Simulation summary

PdRuHf₂As₂ (space group I-42d) by r²SCAN -> volume of the conventional unit cell 448.8 Å³, number of formula units Z 4
K2TiAs2 (space group Ibam) by r²SCAN -> volume of the conventional unit cell 627.8 Å³, number of atoms in the cell 20
AgPt₂ (space group I4/mmm) by PET-MAD-S 1.6 (machine-learned potential) -> volume of the conventional unit cell (Z = 2) 95.44 Å³
PtGeSe (space group R3) by r²SCAN+rVV10 -> volume of the conventional unit cell (hexagonal axes) 661.0 Å³, number of formula units Z 12
Si2CGe (space group Cm) by GGA-PBEsol -> volume of the conventional unit cell (24 atoms) 359.9 Å³
α-Bi₂Te₃ by r²SCAN+D4 -> volume of the conventional unit cell (hexagonal axes, Z = 3) 531.5 Å³, volume per atom 35.43 Å³
LuPd5Al4 (space group P4/mmm) by r²SCAN -> volume of the conventional unit cell 152.3 Å³, number of atoms in the cell 10, volume per atom 15.23 Å³
Pt₄CaSi₂ (space group P4₂/mnm) by r²SCAN -> volume of the conventional unit cell 229.3 Å³, number of formula units Z 2, volume per atom 16.38 Å³
Zn₆W (space group Fm-3m) by r²SCAN -> volume of the conventional unit cell 441.6 Å³, number of atoms in the cell 28
NbVF6 (space group R-3) by r²SCAN+rVV10 -> volume of the conventional unit cell (hexagonal axes) 319.7 Å³, number of formula units Z 3
In₂GaScN₄ (space group P-42m) by GGA-PBEsol -> volume of the conventional unit cell 112.5 Å³, number of formula units Z 1
AlBeSiP₃ (space group Cc) by optPBE-vdW -> volume of the conventional unit cell 439.0 Å³, number of formula units Z 4, volume per atom 18.29 Å³
PtLaPO (space group P-1) by r²SCAN+rVV10 -> volume of the conventional unit cell (Z = 12) 875.5 Å³
TiHfSr₂O₆ (space group P4/mmm) by GGA-PBEsol -> volume of the conventional unit cell 127.8 Å³, number of formula units Z 1, volume per atom 12.78 Å³
B2 IrY (space group Pm-3m) by r²SCAN -> volume of the conventional unit cell 39.90 Å³, number of atoms in the cell 2
Al₇N₂P₂As₃ (space group Cm) by r²SCAN+rVV10 -> volume of the conventional unit cell (28 atoms) 495.7 Å³
SnTaSr₂O₆ (space group P4/mmm) by LDA -> volume of the conventional unit cell (10 atoms) 132.4 Å³, volume per atom 13.24 Å³
Na₂RbF₃ (space group Immm) by GGA-PBEsol -> volume of the conventional unit cell (12 atoms) 193.2 Å³
Ge₃Si₃N₈ (space group Pm) by r²SCAN -> volume of the conventional unit cell 158.9 Å³, number of formula units Z 1
GaInAlN3 (space group P3m1) by AM05 -> volume of the conventional unit cell (Z = 1) 60.32 Å³
Y2Co2In (space group Immm) by r²SCAN -> volume of the conventional unit cell (Z = 2) 206.1 Å³
BN (space group F-43m) by LDA -> volume of the conventional unit cell (Z = 4) 46.00 Å³
Be₅Cu₁₂PbGe₆Se₂₄ (space group C2) by HSE -> volume of the conventional unit cell (Z = 2) 2040 Å³
SnCl₃Br (space group Pmn2₁) by rVV10 -> volume of the conventional unit cell 316.0 Å³, number of atoms in the cell 10